Simulation summary

Within r2SCAN meta-GGA, Ca2PdAu3Zn4 in P-4m2, #115 is found to have an average atomic basin volume of calcium from Bader analysis of 14.2 Å3, an average atomic basin volume of palladium from Bader analysis of 21.1 Å3, an average atomic basin volume of gold from Bader analysis of 27.2 Å3 and an average atomic basin volume of zinc from Bader analysis of 15.6 Å3.
VAsO4 in Pnna was studied in r2SCAN meta-GGA, where its average atomic basin volume of vanadium from Bader analysis equals 6.5 Å3, its average atomic basin volume of arsenic from Bader analysis equals 14.8 Å3 and its average atomic basin volume of oxygen from Bader analysis equals 12.6 Å3.
Within r2SCAN meta-GGA, Ta4CoAl in P4/mcc, #124 is found to have an average atomic basin volume of tantalum from Bader analysis of 17.2 Å3, an average atomic basin volume of cobalt from Bader analysis of 14.3 Å3 and an average atomic basin volume of aluminum from Bader analysis of 13.7 Å3.
BaCaMgBi2 in Cmc21 was studied in r²SCAN+rVV10, where its average atomic basin volume of barium from Bader analysis equals 31.5 Å3, its average atomic basin volume of calcium from Bader analysis equals 15.8 Å3, its average atomic basin volume of magnesium from Bader analysis equals 8.7 Å3 and its average atomic basin volume of bismuth from Bader analysis equals 58.5 Å3.
Au4SiSb in P-1 was studied in r2SCAN meta-GGA, where its average atomic basin volume of gold from Bader analysis equals 21.6 Å3, its average atomic basin volume of silicon from Bader analysis equals 11.7 Å3 and its average atomic basin volume of antimony from Bader analysis equals 24.1 Å3.
RbBiCdTe3 in P2_1/m, #11 was studied in r²SCAN+rVV10, where its average atomic basin volume of rubidium from Bader analysis equals 29.6 Å3, its average atomic basin volume of bismuth from Bader analysis equals 26.6 Å3, its average atomic basin volume of cadmium from Bader analysis equals 22.5 Å3 and its average atomic basin volume of tellurium from Bader analysis equals 46.8 Å3.
Within r²SCAN+rVV10, C10H11ClN2O2S in P-1, #2 is found to have an average atomic basin volume of carbon from Bader analysis of 8.9 Å3, an average atomic basin volume of hydrogen from Bader analysis of 5.8 Å3, an average atomic basin volume of oxygen from Bader analysis of 15.8 Å3, an average atomic basin volume of nitrogen from Bader analysis of 13.6 Å3, an average atomic basin volume of sulfur from Bader analysis of 31.3 Å3 and an average atomic basin volume of chlorine from Bader analysis of 30.0 Å3.
CaCu3Al2 in P6/mmm, #191 was studied in r2SCAN meta-GGA, where its average atomic basin volume of calcium from Bader analysis equals 13.6 Å3, its average atomic basin volume of copper from Bader analysis equals 20.4 Å3 and its average atomic basin volume of aluminum from Bader analysis equals 10.8 Å3.
MgRh2Ge in Fm-3m was studied in r2SCAN meta-GGA, where its average atomic basin volume of magnesium from Bader analysis equals 4.8 Å3, its average atomic basin volume of rhodium from Bader analysis equals 18.4 Å3 and its average atomic basin volume of germanium from Bader analysis equals 13.8 Å3.
Fe4AgAl5 in P4/mmm, #123 was studied in r2SCAN meta-GGA, where its average atomic basin volume of iron from Bader analysis equals 18.3 Å3, its average atomic basin volume of silver from Bader analysis equals 20.5 Å3 and its average atomic basin volume of aluminum from Bader analysis equals 7.3 Å3.
Zn3Mn9O16 in P-4m2, #115 was studied in r²SCAN+U, where its average atomic basin volume of zinc from Bader analysis equals 10.8 Å3, its average atomic basin volume of manganese from Bader analysis equals 8.4 Å3 and its average atomic basin volume of oxygen from Bader analysis equals 12.4 Å3.
Pr3InO in Pm-3m, #221 was studied in r2SCAN meta-GGA, where its average atomic basin volume of praseodymium from Bader analysis equals 24.4 Å3, its average atomic basin volume of indium from Bader analysis equals 40.8 Å3 and its average atomic basin volume of oxygen from Bader analysis equals 12.5 Å3.
Within r²SCAN+rVV10, Cs3Sr2PbBr9 in P-3m1 is found to have an average atomic basin volume of cesium from Bader analysis of 45.7 Å3, an average atomic basin volume of strontium from Bader analysis of 18.4 Å3, an average atomic basin volume of lead from Bader analysis of 23.7 Å3 and an average atomic basin volume of bromine from Bader analysis of 45.7 Å3.
Within r2SCAN meta-GGA, Ca2Pt4CuGe3 in P-4m2, #115 is found to have an average atomic basin volume of calcium from Bader analysis of 13.3 Å3, an average atomic basin volume of platinum from Bader analysis of 23.6 Å3, an average atomic basin volume of copper from Bader analysis of 13.3 Å3 and an average atomic basin volume of germanium from Bader analysis of 16.0 Å3.
Within r²SCAN+rVV10, C14H18O2 in P-1 is found to have an average atomic basin volume of carbon from Bader analysis of 8.4 Å3, an average atomic basin volume of hydrogen from Bader analysis of 6.1 Å3 and an average atomic basin volume of oxygen from Bader analysis of 16.8 Å3.
Within r2SCAN meta-GGA, TaRhCu2 in I-4m2 is found to have an average atomic basin volume of tantalum from Bader analysis of 13.3 Å3, an average atomic basin volume of rhodium from Bader analysis of 16.8 Å3 and an average atomic basin volume of copper from Bader analysis of 12.0 Å3.
Rb3VO3S in P21/m was studied in r2SCAN meta-GGA, where its average atomic basin volume of rubidium from Bader analysis equals 26.9 Å3, its average atomic basin volume of vanadium from Bader analysis equals 8.1 Å3, its average atomic basin volume of oxygen from Bader analysis equals 18.8 Å3 and its average atomic basin volume of sulfur from Bader analysis equals 37.7 Å3.
Within r2SCAN meta-GGA, TiTaNi in Fmmm is found to have an average atomic basin volume of titanium from Bader analysis of 11.0 Å3, an average atomic basin volume of tantalum from Bader analysis of 18.6 Å3 and an average atomic basin volume of nickel from Bader analysis of 15.4 Å3.
Within r²SCAN+rVV10, Cs2Pd3ThS6 in Fmmm, #69 is found to have an average atomic basin volume of cesium from Bader analysis of 36.7 Å3, an average atomic basin volume of palladium from Bader analysis of 20.0 Å3, an average atomic basin volume of thorium from Bader analysis of 20.5 Å3 and an average atomic basin volume of sulfur from Bader analysis of 27.6 Å3.
Within r2SCAN meta-GGA, Ti2PdPtGe2 in Pm, #6 is found to have an average atomic basin volume of titanium from Bader analysis of 10.5 Å3, an average atomic basin volume of palladium from Bader analysis of 21.2 Å3, an average atomic basin volume of platinum from Bader analysis of 24.3 Å3 and an average atomic basin volume of germanium from Bader analysis of 18.9 Å3.
Ba3Pt4Sn4 in Immm, #71 was studied in r2SCAN meta-GGA, where its average atomic basin volume of barium from Bader analysis equals 27.2 Å3, its average atomic basin volume of platinum from Bader analysis equals 29.5 Å3 and its average atomic basin volume of tin from Bader analysis equals 26.1 Å3.
ScCoNiAl in F-43m, #216 was studied in r2SCAN meta-GGA, where its average atomic basin volume of scandium from Bader analysis equals 9.7 Å3, its average atomic basin volume of cobalt from Bader analysis equals 17.6 Å3, its average atomic basin volume of nickel from Bader analysis equals 18.0 Å3 and its average atomic basin volume of aluminum from Bader analysis equals 9.1 Å3.
MgPd5S in P4/mmm was studied in r2SCAN meta-GGA, where its average atomic basin volume of magnesium from Bader analysis equals 5.4 Å3, its average atomic basin volume of palladium from Bader analysis equals 17.5 Å3 and its average atomic basin volume of sulfur from Bader analysis equals 13.7 Å3.
Within r2SCAN meta-GGA, CsTaWO6 in Imma, #74 is found to have an average atomic basin volume of cesium from Bader analysis of 36.4 Å3, an average atomic basin volume of tantalum from Bader analysis of 8.9 Å3, an average atomic basin volume of tungsten from Bader analysis of 8.5 Å3 and an average atomic basin volume of oxygen from Bader analysis of 14.4 Å3.